We ran r2SCAN meta-GGA on MnFe2P (I-4) and found that its formation energy per atom is -0.33 eV per atom.

When Cu2LiS4V (#42) is calculated with r2SCAN meta-GGA, the formation energy per atom is -0.89 eV per atom.